Simulation summary

SrMg2AsP [Cmme, no. 67], superlattice with 2/2 periodicity; r²SCAN; formation enthalpy: -1.02 eV atom⁻¹
Pt2MoTeSe5 [Cm, no. 8]; r²SCAN (remark: doubtful: it relaxed to a cell whose proportions differ from the given one's by over 8%); formation enthalpy: -0.36 eV atom⁻¹
Fm-3m NbN(100) on Pa-3 SrN2O6(100); r²SCAN+rVV10 (remark: this method failed a lab check: work of separation); separation work: 1.93 J/m²
Ti2AsTe6 [C2/m, no. 12]; r²SCAN+rVV10; real relative permittivity (n² − k²) at 633 nm: 6.4; imaginary relative permittivity (2nk) at 633 nm: 9.4
Zr2Cu on InP(001); r²SCAN with HSE06 band edges (remark: this method failed its lab check); Schottky barrier to the conduction band: 0.13 eV; Schottky barrier to the valence band: 1.21 eV
CaAg2Cd9 [I41/amd]; r²SCAN; formation enthalpy: -0.15 eV atom⁻¹
C18H12F4MnN2O6 [P-1]; r²SCAN+rVV10; electron effective mass along an axis tilted 12 degrees from [01−1]: 2.3 mₑ; electron effective mass along an axis tilted 23 degrees from [1−10]: 5.1 mₑ; electron effective mass along an axis tilted 19 degrees from [111]: 7.9 mₑ
K3YAc2S6 (potassium yttrium actinium sulfide) [C2/m, no. 12]; r²SCAN+rVV10; theoretical energy gap: 3.02 eV
TaNbO3F3 [R3m], (01-12) surface; r²SCAN; surface energy γ: 0.92 J/m²
ordered Mg0.5Zn0.5SnAs2 [I-4, no. 82], H interstitial; the study of a defect (r²SCAN+rVV10, against HSE06's band edges); E_form (mid-gap Fermi level, growth conditions favoring the defect): 1.43 eV
MgBeSi2P4 [I-4]; r²SCAN; occupation n_3p per Si atom: 2.4; occupation n_3p per P atom: 3.9; occupied P 3p band center relative to the valence band maximum: -2.65 eV
ordered Mg0.2Zn0.8O [P3m1, no. 156], at a temperature of 300 K; r²SCAN; median phonon mean free path for heat conduction: 74 nm; thermal-conductivity-weighted median phonon group velocity: 2.8 km s⁻¹; thermal-conductivity-weighted median phonon lifetime: 32 ps
ordered In0.5Al0.5As0.5Sb0.5 [R3m, no. 160], neutral In-site vacancy (next to 1 As and 3 Sb), 32-atom supercell, referenced to the pure elements; r²SCAN (remark: doubtful); formation energy E_f: 2.11 eV
intermetallic SrPd6Al4 [P-6m2, no. 187]; r²SCAN; strontium 4d density of states at the Fermi energy per eV per strontium atom: 0.55; palladium 4d density of states at the Fermi energy per eV per palladium atom: 0.20; aluminum 3p density of states at the Fermi energy per eV per aluminum atom: 0.42
BaYMn2O5 (barium yttrium manganese oxide) [P4/mmm, no. 123]; r²SCAN; formation enthalpy: -2.82 eV atom⁻¹
Sc2Mg [P-3m1]; r²SCAN; magnetization: 0.21 T; spin polarization at the Fermi level: -31 %